IrPdAl2 (space group P4/mmm) was studied in DFT-r2SCAN, where its energy above hull equals 21 meV/atom, its cohesive energy equals 5.56 eV/atom, its states at Fermi level equals 0.21 per eV per atom, its unenhanced Sommerfeld coefficient equals 1.96 mJ/(mol K²), its density equals 10.55 g/cm³ and its formation energy with spin-orbit coupling equals -0.944 eV/atom.
Within DFT-r2SCAN, Mn6CoIr (space group Amm2) is found to have an energy above hull of 46 meV/atom, a cohesive energy of 4.12 eV/atom, a states at Fermi level of 0.45 per eV per atom, an unenhanced Sommerfeld coefficient of 8.48 mJ/(mol K²), a density of 8.87 g/cm³ and a formation energy with spin-orbit coupling of -0.219 eV/atom.